Computed values

Task: estimate the DFT (r2SCAN) result for Rb2PbU3O12 [R-3m].
Answer: energy above the ground-state hull 47 meV per atom, atomization energy per atom 5.76 eV/atom, ρ 6.21 g cm⁻³ and formation enthalpy with spin-orbit coupling -2.748 eV/atom

Task: estimate the a fit to the RPA's screening (on r2SCAN's bands) result for Mo2WTe6 [Cmcm, no. 63].
Answer: inverse screening length 1.30 Å⁻¹

Q: What does r2SCAN+U give for Pu3YBa4O12 [P-1, no. 2]?
A: The 5p-projected electron count per Ba site in the occupied bands is 5.9, the barycentre of the filled part of the Ba 5p band referenced to the valence band edge Ev is -12.14 eV, the 4d-projected electron count per Y site in the occupied bands is 1.2, the barycentre of the filled part of the Y 4d band referenced to the valence band edge Ev is -3.17 eV, the 6d-projected electron count per Pu site in the occupied bands is 1.5 and the barycentre of the filled part of the Pu 6d band referenced to the valence band edge Ev is -3.66 eV.

Q: What does AMSET without the carriers' screening of phonons (r2SCAN's bands fitted to HSE06's, with spin-orbit coupling) give for Bi2OS2 [P4/nmm, no. 129] (temperature: 900, bands: hse06, carriers: holes, doping: 19)?
A: The AMSET thermopower at 900 K for 10¹⁹ cm⁻³ hole doping is 305 μV K⁻¹, the AMSET-calculated p-type power factor maximized over carrier concentration at 900 K is 16.4 μW/(cm K²), the AMSET best-axis power factor S²σ at optimal hole doping at 900 K is 24.5 μW/(cm K²), the p-type power factor anisotropy at 900 K (AMSET, best-axis peak over worst-axis value at the same doping) is 275.8 and the peak p-type ZT at 900 K with an assumed lattice thermal conductivity is 0.96.